formula; symmetry; theory; remark; net magnetic moment [μB/formula unit]
FeVO₃; #161; r²SCAN; other calculations of this phase find no net moment; 3.0
TlMo6Se8; R-3; r²SCAN; -; 0.00
CaScNi₄; #216; r²SCAN; -; 0.00
Pd₆PH₂; #123; r²SCAN; -; 0.00